Calculated properties

We ran r2SCAN+rVV10 on Nb3Bi in Pm-3n and found that its unit cell volume (8 atoms) is 152.0 Å³.
When In$_{2}$Ga$_{4}$PAs$_{5}$ in No. 156 is calculated with HSE, the unit cell volume (Z = 1) is 291.7 Å³.
We ran MACE-MPA-0 (machine-learned potential) on Co$_{9}$AuSn$_{2}$ in No. 164 and found that its unit-cell volume is 155.7 Å³ and its number of formula units Z is 1.
We ran B3LYP on CuHg(SeO$_{3}$)$_{2}$ in No. 14 (remark: it relaxed far from the starting structure) and found that its conventional cell volume (40 atoms) is 716.0 Å³.
We ran vdW-DF2 on rutile NbO$_{2}$ in No. 136 and found that its cell volume is 75.72 Å³, its number of formula units Z is 2 and its volume per atom is 12.62 Å³.
We ran r²SCAN on V$_{2}$NbSb in No. 40 and found that its cell volume V is 257.2 Å³ and its number of formula units Z is 4.
When RbLiBr$_{2}$ in No. 71 is calculated with HSE, the unit cell volume is 513.7 Å³ and the number of formula units Z is 4.
We ran SOGGA on RhPtAl$_{2}$ in No. 123 and found that its unit cell volume is 54.46 Å³ and its number of formula units Z is 1.
When BaGa3SbO5 in Pm is calculated with r²SCAN, the unit-cell volume is 676.8 Å³ and the number of formula units Z is 4.
When SiC in No. 58 is calculated with r²SCAN, the volume of the conventional unit cell is 86.82 Å³ and the number of formula units Z is 4.
We ran GGA-PBE on La5Bi3 in P63/mcm and found that its unit-cell volume is 553.1 Å³ and its number of formula units Z is 2.
When Co$_{3}$O$_{5}$Cl in No. 157 is calculated with r2SCAN+rVV10, the volume of the unit cell (9 atoms) is 103.0 Å³.